Calculated properties

According to r²SCAN, Li2SrNiH6 (C2/m) has a mean electronic permittivity of 4.70, a mean static permittivity of 13.6, a mean polar phonon of 48 meV and a mean phonon of 87 meV. According to r2SCAN+rVV10 and r2SCAN, Ca(AsF6)2 (P-4m2) has a mean electronic permittivity of 1.93. At the r²SCAN level, HgCd3Te4 (P-43m) shows a mean electronic permittivity of 8.80, a mean static permittivity of 13.1, a mean polar phonon of 15 meV and a mean phonon of 12 meV. According to r²SCAN, triclinic ordered Hf₀.₇₅Ti₀.₂₅O₂ (P1̄) has a mean electronic permittivity of 5.00, a mean static permittivity of 22.3, a mean polar phonon of 78 meV and a mean phonon of 47 meV.